compound, symmetry, system, theory, remark, surface energy γ [J/m2]
cubic Be2Mn, Fd-3m, (110)-oriented surface, r2SCAN, -, 2.78
In2SiF6, Fm-3m, (551) surface, r²SCAN+rVV10, -, 0.20
orthorhombic Co2B, Fddd, "(010)-oriented surface, Co termination above Co2B2", r2SCAN, -, 2.77
rhombohedral TaNaO3, R-3c, (01-12)-oriented surface, r2SCAN, -, 1.07
monoclinic In2Ti3Se6, C2/m, "(010)-oriented surface, thickness t = 16.0 Å", r2SCAN, -, 0.52
tetragonal LaCa2KF8, P4/mmm, (212)-oriented surface, r2SCAN, -, 0.55
trigonal Sn2Ti6O, P-3m1, "(0001)-oriented surface, thickness t = 9.4 Å", SOGGA, doubtful: it includes the strain energy of another functional's geometry, 2.11
AlB2-type MnB2, -, "(10-11)-oriented surface, B termination above Mn", r2SCAN, -, 1.74
cubic ZnRhRuTi, F-43m, "(110)-oriented surface, thickness t = 8.5 Å", PBEsol, -, 2.25
orthorhombic Nb2BN, Cmcm, "(010)-oriented surface, N termination above Nb", r2SCAN, -, 1.69
SiO(SeO3), P21/c, (100) surface, r²SCAN+rVV10, perhaps lowered by a distortion, 0.45
monoclinic C8HN4O2Rb, P21/c, "(101)-oriented surface, OH (out of C3OH) termination above CN (out of CN2), half a layer of Rb2C8O2N2, N (out of CN2), 3 C (out of C3OH) and N", r²SCAN+rVV10, -, 0.18
WN, Pm-3m, (110) surface, r2SCAN, -, 2.46
trigonal GaIrSrO6, P312, "(11-20)-oriented surface, thickness t = 10.3 Å", r2SCAN, -, 0.73
orthorhombic SnLa6P4, Cmcm, "(001)-oriented surface, half a layer of LaSn termination above La", r²SCAN+rVV10, -, 1.06
delta1-MoN, -, (0001)-oriented surface, r2SCAN, -, 1.59
β-PtO2, Pnnm, "(100) surface, 11.2 Å film", r²SCAN+D3(BJ), -, 2.22
LaPdCu, P-6m2, "(0001) surface, ending in half a plane of La over PdCu", r2SCAN, -, 1.30
monoclinic AlPd2Ca2, C2/c, "(001)-oriented surface, half a layer of Al termination above Ca", r2SCAN, -, 1.13
ZrAu4Al2, I4/mmm, (110) surface, r2SCAN, -, 0.91
Ag2FeSnSe4, Pmn21, (110) surface, r2SCAN, -, 0.26
Zr6CuO, P-1, (1-12) surface, r²SCAN+rVV10, -, 1.82
orthorhombic Ti3SiC, Cmcm, (010)-oriented surface, r2SCAN, -, 2.29
double perovskite In2MnNiO6, -, (111)-oriented surface, r²SCAN+U, -, 1.33